Simulation summary

[r²SCAN+U+rVV10] RbCaTiBr6 (space group C2/c): magnetisation = 0.037 T
[r²SCAN+SOC] Fe2AlSi (space group P4/mmm): spin magnetisation = 0.10 T